Simulation summary

Formula, Symmetry, Method, net magnetization per magnetic atom after relaxation of the spin directions [μ_B]
tetragonal Ba₈Y₄CuW₃O₂₄, "I4/mmm, no. 139", r2SCAN+U, 0.00
cubic Cs₃Fe₃Os₄O₁₆, "P4̄3m, no. 215", r2SCAN+U, 0.43